| Formula | Symmetry | System | Functional | Remark | Result |
|---|---|---|---|---|---|
| HgGa4Sb4Te | R3m | Li on Hg's site, in the growth that favours it most | r2SCAN+rVV10 with HSE06 band edges | - | formation energy with Fermi level at valence band top (charge 0) 0.57 eV; formation energy with Fermi level at valence band top (charge -1) 0.59 eV |
| Al (110)/Ca3PN (110) interface | - | - | r2SCAN+rVV10 with HSE06 band edges | this method failed a lab check: a barrier's change between two metals on one substrate | electron barrier 0.509 eV; hole barrier 1.11 eV |
| Ca2Pt4CuSi3 | P-4m2 | - | r2SCAN meta-GGA | - | reflectance (450 nm) 46 %; reflectance (550 nm) 55 %; reflectance (633 nm) 59 %; reflectance (650 nm) 60 % |
| Hf5Ru6Ga | Immm | - | r2SCAN meta-GGA | - | electrons per atom (filled shells, Ga 4p) 2.2; band centre from the Fermi level (filled shells, Ga 4p) -3.36 eV |
| Ce5Tl3 | I4/mcm | - | r2SCAN meta-GGA | - | magnetisation 0.31 T |
| MoFe14Ge | Cmmm | - | r2SCAN meta-GGA | - | nearest neighbours (Fe–Fe) 2.45 Å; nearest neighbours (Fe–Ge) 2.50 Å; nearest neighbours (Mo–Fe) 2.50 Å |
| NiCO5 | P1 | nanosheet, number of layers: 1 | HSE06 hybrid DFT | doubtful: the run may have ended in a false, metastable or unconverged electronic or spin state | theoretical band gap 1.8 eV |
| Ba3YMnS6 | R-3c | - | r2SCAN+rVV10 | - | magnetisation 0.17 T; spin polarisation at Fermi level 100 % |
| VCr5 | Cmmm | - | r2SCAN meta-GGA | - | elastic constant (C44) 82.7 GPa; elastic constant (C55) 86.2 GPa; elastic constant (C66) 126 GPa |
| Hf3NiIr2Ga2Al | Amm2 | - | r2SCAN meta-GGA | - | permittivity at 633 nm (ε1) 5.7; permittivity at 633 nm (ε2) 24 |
| Ho4IrIn | F-43m | - | r2SCAN meta-GGA | - | interband ε2 (0.5 eV) 82; interband ε2 (0.75 eV) 48; interband ε2 (1 eV) 40; interband ε2 (1.25 eV) 31; interband ε2 (1.5 eV) 24; interband ε2 (2 eV) 14 |
| ScHfAg2Sn2 | P3m1 | - | r2SCAN meta-GGA | - | mean interband ε2 from 800 to 2500 nm 25 |